First-principles data

| formula | symmetry | functional | remark | M_tot [μB per formula unit] |
|---|---|---|---|---|
| Sc4Fe7Ge6 | Im-3m, cubic | DFT (PBE) | - | 6.90 |
| Re2BeB | P3m1, trigonal | r2SCAN meta-GGA | - | 0.00 |
| Mn2CoNi | P4/mmm | r2SCAN meta-GGA | - | 9.0 |
| CoTiMoS6 | R3m | r²SCAN+rVV10 | - | 0.00 |
| ilmenite-type AgSbO3 | - | optB86b-vdW | - | 0.00 |
| CoSn2 | I4/mcm, tetragonal | r2SCAN meta-GGA | - | 0.00 |
| ZrNiSi | Pnma, orthorhombic | r2SCAN meta-GGA | - | 0.00 |
| LaFeO3 | Imma, orthorhombic | PBEsol+U | other calculations of this phase find no net moment | 5.0 |